compound & symmetry & system & theory & remark & result \\
\hline
Sr10Si10O & C2/m, monoclinic & - & rev-vdW-DF2 & - & electronic DOS in a window of about ±0.4 eV centered on the Fermi energy 0.316 states/eV per atom \\
Li2RhGa & F-43m & - & rSCAN & - & electronic DOS in a window of about ±0.4 eV centered on the Fermi energy 0.301 states/eV per atom \\
Ruddlesden–Popper Sr4V3O10 & - & - & DFT-PBEsol & not the ground state & electronic DOS in a window of about ±0.4 eV centered on the Fermi energy 0.321 states/eV per atom; spin polarization near the Fermi level 19.07 %; largest on-site spin moment 0.369 Bohr magnetons \\
TiMo5Al2 & P-4m2, tetragonal & Zn atom occupying an Al lattice site (Zn_Al), 25% Zn doping & HSE12s & - & electronic DOS in a window of about ±0.4 eV centered on the Fermi energy 0.543 states/eV per atom \\
Ti2InN & P63/mmc & - & LDA+U & - & electronic DOS in a window of about ±0.4 eV centered on the Fermi energy 0.530 states/eV per atom \\
MgHfZrIn & Pmmm & - & r2SCAN+SOC & - & electronic DOS in a window of about ±0.4 eV centered on the Fermi energy 0.760 states/eV per atom \\
VMo3B4 & Cmc21 & Cmc21 order with 50% unlike pairs & DFT-r2SCAN & - & electronic DOS in a window of about ±0.4 eV centered on the Fermi energy 0.493 states/eV per atom; energy difference ΔE with respect to the Pm ordered configuration 4.117 meV atom⁻¹ \\
Ca5Ir3O12 & P-62m, hexagonal & Li atom occupying a Ca lattice site (Li_Ca) (6-fold site), site fraction 1/10 & DFT-PBEsol & - & electronic DOS in a window of about ±0.4 eV centered on the Fermi energy 0.576 states/eV per atom \\
ordered SrMgPdSn0.5Ge1.5 & C2, monoclinic & - & DFT-PBEsol & - & electronic DOS in a window of about ±0.4 eV centered on the Fermi energy 0.400 states/eV per atom; Hill shear modulus 35.17 GPa; Hill-averaged Young's modulus 89.93 GPa; highest Gamma-point phonon wavenumber of the calculated cell 287.5 cm-1; excess enthalpy over a mechanical mixture of I-4m2 SrMgPdGe2 and I-4m2 SrMgPdSn2 5.153 meV atom⁻¹; νH 0.279 \\
Si6C & R3m, rhombohedral & - & HISS & - & electronic DOS in a window of about ±0.4 eV centered on the Fermi energy 0.011 states/eV per atom \\
Mo4Co2NiRu & Pmm2 & - & DFT-HSE06 & - & electronic DOS in a window of about ±0.4 eV centered on the Fermi energy 0.712 states/eV per atom \\
Pt2Si3 & P6_3/mmc, hexagonal & Rh atom occupying a Pt lattice site (Rh_Pt), 6.25% Rh doping & DFT-HSE06 & - & electronic DOS in a window of about ±0.4 eV centered on the Fermi energy 0.231 states/eV per atom \\
Hf2Pd3PtAu2 & C222, orthorhombic & - & vdW-DF2 & - & electronic DOS in a window of about ±0.4 eV centered on the Fermi energy 0.360 states/eV per atom; excess enthalpy over a mechanical mixture of I4/mmm HfPd2Au and I4/mmm HfPt2Au -8.792 meV atom⁻¹ \\
MoGaSb & I4mm, tetragonal & - & DFT-PBEsol & - & electronic DOS in a window of about ±0.4 eV centered on the Fermi energy 0.261 states/eV per atom; highest Gamma-point phonon wavenumber of the calculated cell 237.4 cm-1 \\
ordered Hf1.5Ti0.5BiP & P3m1, trigonal & O atom occupying a P lattice site (O_P) (next to 3 Hf and 3 Ti), 25% O doping & r2SCAN+SOC & - & electronic DOS in a window of about ±0.4 eV centered on the Fermi energy 0.440 states/eV per atom \\
SrCa2YSe4 & P2/m, monoclinic & neutral Sr-on-Ca antisite defect (Sr_Ca) (site 2 of 2), cell size N_atoms = 32 & DFT-HSE06 & - & electronic DOS in a window of about ±0.4 eV centered on the Fermi energy 0.242 states/eV per atom \\
FeZn6Ga6 & C2/m, monoclinic & - & DFT (LDA) & - & electronic DOS in a window of about ±0.4 eV centered on the Fermi energy 0.468 states/eV per atom; spin polarization near the Fermi level -7.77 %; largest on-site spin moment 0.327 Bohr magnetons \\
Pd6Cu2AuZn3 & Cmmm, orthorhombic & - & DFT-r2SCAN & - & electronic DOS in a window of about ±0.4 eV centered on the Fermi energy 0.242 states/eV per atom; highest Gamma-point phonon wavenumber of the calculated cell 227.9 cm-1 \\
ordered AlSnSe0.5S1.5 & Fmm2, orthorhombic & - & revTPSS & - & electronic DOS in a window of about ±0.4 eV centered on the Fermi energy 0.283 states/eV per atom \\
inverse Heusler Fe2CoGe & - & - & rVV10 & - & electronic DOS in a window of about ±0.4 eV centered on the Fermi energy 0.623 states/eV per atom; spin polarization near the Fermi level 1.14 %; largest on-site spin moment 2.593 Bohr magnetons \\
CaPt3Cu2 & P6/mmm, hexagonal & neutral Cu-site vacancy (V_Cu), cell size N_atoms = 36 & DFT-PBEsol & - & electronic DOS in a window of about ±0.4 eV centered on the Fermi energy 0.603 states/eV per atom \\
MoPt2Ag & P4/mmm, tetragonal & neutral Pt-on-Mo antisite defect (Pt_Mo), cell size N_atoms = 32 & DFT-PBEsol & - & electronic DOS in a window of about ±0.4 eV centered on the Fermi energy 0.583 states/eV per atom \\
TiMoGe & Pnma & +2% uniaxial strain along [010], other dimensions held & DFT-r2SCAN & - & electronic DOS in a window of about ±0.4 eV centered on the Fermi energy 0.501 states/eV per atom; energy relative to the unstrained structure 4.503 meV atom⁻¹; uniaxial stress (tension positive) 4.660 GPa \\
InGaSbBi & I2_12_12_1, orthorhombic & - & DFT-r2SCAN & - & electronic DOS in a window of about ±0.4 eV centered on the Fermi energy 0.061 states/eV per atom; excess enthalpy over a mechanical mixture of I-42d In2SbBi and I-42d Ga2SbBi 16.40 meV atom⁻¹ \\
LaIr2SnGe & Cmme, orthorhombic & Pt atom occupying an Ir lattice site (Pt_Ir) (5-fold site), site fraction 1/12 & DFT-r2SCAN & - & electronic DOS in a window of about ±0.4 eV centered on the Fermi energy 0.508 states/eV per atom \\
Ta2MoWS8 & Pmm2 & - & r2SCAN+rVV10 & - & electronic DOS in a window of about ±0.4 eV centered on the Fermi energy 0.413 states/eV per atom \\
Ni7Pd9 & I4/mmm, tetragonal & - & DFT (LDA) & doubtful & electronic DOS in a window of about ±0.4 eV centered on the Fermi energy 1.640 states/eV per atom; spin polarization near the Fermi level -47.18 %; largest on-site spin moment 0.797 Bohr magnetons \\
Hf2Nb2Zn & I4/mmm, tetragonal & - & DFT-PBEsol & - & electronic DOS in a window of about ±0.4 eV centered on the Fermi energy 0.959 states/eV per atom; highest Gamma-point phonon wavenumber of the calculated cell 221.5 cm-1 \\
Mg7In & C2/m, monoclinic & neutral N at an interstitial site (N_i), cell size N_atoms = 32 & r2SCAN+SOC & - & electronic DOS in a window of about ±0.4 eV centered on the Fermi energy 0.374 states/eV per atom \\
NaHg & Pmma, orthorhombic & 4 GPa, relaxed from Cmcm & DFT-PBEsol & - & electronic DOS in a window of about ±0.4 eV centered on the Fermi energy 0.364 states/eV per atom; H − H(Pmma) 3.900 meV atom⁻¹ \\
Mo2AsS2 & P-1, triclinic & neutral As-site vacancy (V_As), cell size N_atoms = 30 & DFT-HSE06 & - & electronic DOS in a window of about ±0.4 eV centered on the Fermi energy 0.229 states/eV per atom \\
Pb7Ge4Si & P3m1, trigonal & - & r2SCAN+SOC & - & electronic DOS in a window of about ±0.4 eV centered on the Fermi energy 0.336 states/eV per atom \\